Formula, Symmetry, Method, Remark, Result
RuCu, P4/nmm, TM, doubtful: the cell isn't fully relaxed, density of states within about 0.2 eV of the Fermi level 0.869 states/eV per atom; mean Fermi velocity 4.259 10⁵ m/s
Ti2TaMo3, Cmmm, hybrid DFT (HSE06), -, density of states within about 0.2 eV of the Fermi level 1.194 states/eV per atom